Simulation summary

compound; space group; method; remark; result; expt.
YBaS2F; P4/mmm; r2SCAN+rVV10; -; bulk modulus B0 69 GPa; -
AlAu6Mo; P4/mmm; PET-OMat-S (machine-learned potential); not the ground state; bulk modulus B0 126 GPa; -
Ag8SiSe6; Pmn21; r2SCAN; -; "distance to the convex hull 0.0 meV per atom; cohesive energy per atom 3.10 eV/atom; mass per unit volume 6.84 g cm⁻³"; Ag8SiSe6 (cubic): density 6.95 g/cm³ (298 K, directly measured, not X-ray)
Bi4Au3Sm3; I-43d; r2SCAN, at 300 K with vibrations; -; r2SCAN volume at 300 K including vibrational effects 26.85 A^3/atom; -